Computed values

r2SCAN+U gives ZrV₂O₆ (Pbcn) a cell volume (Z = 4) of 367.2 Å³.

PET-OMAD-S (machine-learned potential) gives ZrCoGe (Pnma) a volume of the conventional unit cell of 180.1 Å³ and a number of formula units Z of 4.